Calculated properties

Formula & Space group & Theory & States at the Fermi level [per eV per atom] \\
\hline
Pt4MoTi5 & P4/mmm, No. 123 & DFT (r2SCAN) & 0.99 \\